{"compound": "Ni₂Au₃Zn₄", "space_group": "C2/m, monoclinic", "method": "r²SCAN", "number of 3d electrons per nickel atom in filled states": 9.1, "barycentre of the filled part of the Ni 3d band referenced to the Fermi energy [eV]": -1.37, "number of 5d electrons per gold atom in filled states": 9.7, "barycentre of the filled part of the Au 5d band referenced to the Fermi energy [eV]": -5.24, "number of 3d electrons per zinc atom in filled states": 10, "barycentre of the filled part of the Zn 3d band referenced to the Fermi energy [eV]": -7.71}
{"compound": "Fe2P-type Pt₂Ge", "method": "r2SCANh", "heat of formation [eV/atom]": -0.44}